First-principles data

1. dolomite (CaMgC₂O₆), at 9 gigapascals: DFT-PBE calculated band gap 5.22 eV